Computed values

1. V2MoS5Te (space group P3m1), cell parameters taken from W2MoS5Te: HISS magnetic moment per atom 0.3 μB per atom
2. La2YFe4Rh2Si6 (space group I4/mmm): r2SCAN magnetic moment per atom 0.0 μB per atom
3. FeRu7 (space group Fm-3m): SOGGA magnetic moment per atom 0.2 μB per atom
4. Ti6FeIn2 (space group Amm2): r2SCAN magnetic moment per atom 0.0 μB per atom
5. NdScTe3 (space group Pnma): r²SCAN+rVV10 (remark: 4f moments left out) magnetic moment per atom 0.0 μB per atom
6. tetragonal CsO2 (space group I4/mmm): r²SCANh (remark: in its own antiferromagnetic order) magnetic moment per atom 0.0 μB per atom
7. Sc4In3Ga (space group P4/mmm): r2SCAN magnetic moment per atom 0.0 μB per atom
8. Ba3Lu2O5I2 (space group I4/mmm): r2SCAN magnetic moment per atom 0.0 μB per atom
9. Co6PtNi (space group Pmm2): LDA magnetic moment per atom 1.3 μB per atom
10. CdCrF6 (space group R-3), cell parameters taken from ZnCrF6: r²SCAN+rVV10 magnetic moment per atom 0.2 μB per atom
11. A15 Nb3Pb (space group Pm-3n): revPBE+D3 magnetic moment per atom 0.0 μB per atom
12. Ag2NiCl4 (space group Cmmm): r²SCAN+U magnetic moment per atom 0.0 μB per atom
13. inverse trirutile Cr2WO6 (space group P42/mnm): r²SCAN+U+rVV10 magnetic moment per atom 0.0 μB per atom
14. Li8Nb8WMo9B54 (space group P31m): r2SCAN magnetic moment per atom 0.0 μB per atom
15. BaNiScS3 (space group Cmcm): r2SCAN magnetic moment per atom 0.0 μB per atom
16. LaMnSbO (space group P4/nmm): r2SCAN magnetic moment per atom 0.0 μB per atom